We ran r²SCAN on Y4Cu3Al5 [C2/m] and found that its net magnetic moment μ is 0.00 Bohr magnetons per atom. We ran r2SCAN+rVV10 on Ru4GeSi [P-6m2] and found that its net magnetic moment μ is 0.43 Bohr magnetons per atom. When Mg2Cu2BeSi [Ama2] is calculated with r²SCAN, the net magnetic moment μ is 0.00 Bohr magnetons per atom. We ran GGA-PBE on Cs3TaTe4 [Cmc2_1] and found that its net magnetic moment μ is 0.00 Bohr magnetons per atom.